First-principles data

Calculations on monoclinic telluric acid (H₆TeO₆) with r2SCAN+SOC yield a valence spin splitting of 0.00 meV, a valence spin splitting coefficient α of 0.00 eV Å, a conduction spin splitting of 0.00 meV and a conduction spin splitting coefficient α of 0.00 eV Å.